Computed values

MgIn2Se2S2 (space group C2) was studied in DFT (LDA), where its hole eff. mass (directional harmonic avg.) equals 0.340 m0. Zn4STe3 (space group P3m1) was studied in WC, where its hole eff. mass (directional harmonic avg.) equals 0.213 m0. Within DFT (LDA), Rb2LiIrBr6 (space group P-3m1) is found to have a hole eff. mass (directional harmonic avg.) of 1.723 m0. Within DFT-r2SCAN, Nb2O5 (space group C2/m) (remark: doubtful: a label or description may not fit the structure that was computed) is found to have a hole eff. mass (directional harmonic avg.) of 1.207 m0. Within MGGAC, Mg2Zn4S2TeSe3 (space group C2) is found to have a hole eff. mass (directional harmonic avg.) of 0.490 m0. Within DFT-r2SCAN, SrCaGe2TeS3 (space group Pm) is found to have a hole eff. mass (directional harmonic avg.) of 1.126 m0. NaAsTe2 (space group R-3m) was studied in DFT-PBEsol, where its hole eff. mass (directional harmonic avg.) equals 0.364 m0, its shear modulus (VRH average) equals 20.52 GPa, its Hill Young's modulus EH equals 51.65 GPa, its elastic constant C11 equals 74.38 GPa and its elastic constant C12 equals 19.73 GPa. I3F (space group Cmc2_1) was studied in v2-sregTM, where its hole eff. mass (directional harmonic avg.) equals 2.498 m0. Within DFT-PBEsol, NaHCl2 (space group Pnnm) (uniaxial [010] strain of +4.5%, laterally clamped) (remark: doubtful) is found to have a hole eff. mass (directional harmonic avg.) of 1.402 m0. AlB3P3As (space group Pm) was studied in DFT-r2SCAN, where its hole eff. mass (directional harmonic avg.) equals 0.355 m0, its shear modulus (VRH average) equals 105.0 GPa, its Hill Young's modulus EH equals 248.3 GPa, its Hill-averaged Poisson ratio equals 0.182 and its empirically estimated Vickers hardness equals 15.86 GPa. LiAgIn2Se2S2 (space group C2) was studied in DFT-PBEsol, where its hole eff. mass (directional harmonic avg.) equals 0.314 m0, its shear modulus (VRH average) equals 15.04 GPa, its Hill Young's modulus EH equals 40.56 GPa, its highest Gamma-point phonon wavenumber of the calculated cell equals 366.7 cm-1, its mixing energy relative to LiAgIn2S4 and LiAgIn2Se4 in the I-4 structure equals 1.834 meV atom⁻¹ and its Hill-averaged Poisson ratio equals 0.348. Within DFT-PBEsol, Ca2AsH (space group P4/nmm) is found to have a hole eff. mass (directional harmonic avg.) of 0.508 m0, a shear modulus (VRH average) of 38.19 GPa, a Hill Young's modulus EH of 91.81 GPa, an elastic constant C11 of 93.99 GPa and an elastic constant C12 of 31.46 GPa. Within DFT (LDA), Li2MgPbSe4 (space group I-4) is found to have a hole eff. mass (directional harmonic avg.) of 0.414 m0. BiSbSeTe2 (space group R3m) was studied in rSCAN, where its hole eff. mass (directional harmonic avg.) equals 0.152 m0. Within vdW-DF-cx, LuSbO4 (space group Cmmm) is found to have a hole eff. mass (directional harmonic avg.) of 2.550 m0. In5P4Sb (space group Imm2) was studied in r2SCAN+D4, where its hole eff. mass (directional harmonic avg.) equals 0.306 m0. Within AM05, BaPb2Te3 (space group P-3m1) (+1% biaxial strain parallel to (0001), zero out-of-plane strain) is found to have a hole eff. mass (directional harmonic avg.) of 0.308 m0, an E_strain of 1.644 meV atom⁻¹ and a mean in-plane stress σ∥ (positive = tensile) of 0.772 GPa. BaSrZrTiO6 (space group F-43m) (uniaxial strain ∥ [001]: +4.5%) was studied in GLLB-SC (remark: doubtful), where its hole eff. mass (directional harmonic avg.) equals 1.839 m0. Cd4HgSe5 (space group R3m) was studied in r2SCAN+D4, where its hole eff. mass (directional harmonic avg.) equals 0.158 m0. Within EV93, Pb2SnSTeSe (space group Cmcm) is found to have a hole eff. mass (directional harmonic avg.) of 0.152 m0. Within DFT-PBEsol, LaGaAl2O6 (space group P-1) (remark: doubtful) is found to have a hole eff. mass (directional harmonic avg.) of 1.232 m0. Within DFT-PBEsol, KNaMg2Bi2 (space group P4mm) (remark: doubtful: the gap is so narrow that the bands may be inverted) is found to have a hole eff. mass (directional harmonic avg.) of 0.073 m0. Sr2SiGeH12 (space group R-3m) ((0001)-plane biaxial strain: +2.4%) was studied in DFT-r2SCAN (remark: doubtful), where its hole eff. mass (directional harmonic avg.) equals 0.759 m0. Within SCAN, Pb3MgS4 (space group P4/mmm) (+2% biaxial strain in the (001) plane) is found to have a hole eff. mass (directional harmonic avg.) of 0.154 m0, an E_strain of 8.047 meV atom⁻¹ and a mean in-plane stress σ∥ (positive = tensile) of 2.507 GPa. Within DFT (LDA), a sheet of InCl3 (on the lattice of InBr3) (remark: doubtful) is found to have a hole eff. mass (directional harmonic avg.) of 4.082 m0. Within DFT (LDA), MgPbPAs (space group I2_12_12_1) is found to have a hole eff. mass (directional harmonic avg.) of 0.096 m0. Ga2SnS (space group I-42d) was studied in r2SCAN+SOC, where its hole eff. mass (directional harmonic avg.) equals 0.507 m0. Within DFT-r2SCAN, Pb2MnWO6 (space group P21/c) (remark: not the ground state; doubtful) is found to have a hole eff. mass (directional harmonic avg.) of 0.862 m0. CdIn2SnO6 (space group R3) was studied in DFT-r2SCAN, where its hole eff. mass (directional harmonic avg.) equals 1.956 m0. Within DFT-PBEsol, InGa4As5 (space group I-4) (remark: doubtful: the gap is so narrow that the bands may be inverted) is found to have a hole eff. mass (directional harmonic avg.) of 0.041 m0. MoTe2 (space group P-6m2) (2 GPa) was studied in AK13 (remark: doubtful), where its hole eff. mass (directional harmonic avg.) equals 1.873 m0. AuCN (space group R3m) was studied in r2SCAN+rVV10, where its hole eff. mass (directional harmonic avg.) equals 1.321 m0.